Rb2PdH4 (space group P42/mnm) by GW (G0W0@r2SCAN) => calculated band gap 5.50 eV
C12H12Cu2N8 (space group No. 14) by r2SCAN+rVV10 shifted to the HSE06 gap => onset of direct absorption at 1 per μm 2.98 eV, calculated onset above band gap 0.02 eV, onset of direct absorption at 10 per μm 3.04 eV, direct absorption at 589 nm 0.00 per μm, efficiency of an ideal solar cell 0.5 μm thick by direct absorption 4.6 %